Formula; Space group; Method; Direction-averaged lattice contribution to the thermal conductivity at 300 K [W/m·K]; Isotropic average of the lattice thermal conductivity tensor at 300 K in the absence of isotopic disorder [W/m·K]
Sr₄Se₃S; No. 221; DFT-r2SCAN; 8.525; 8.700